PBEsol+DMFT run on Ta3NbB4 (Pm-3m, No. 221) finished: electronic heat capacity coefficient γ = 3.288 mJ/(mol K²)
PBEsol+DMFT run on Ni3Co (P63/mmc, No. 194), +1.2% isotropic strain within the (0001) plane finished: electronic heat capacity coefficient γ = 94.40 mJ/(mol K²)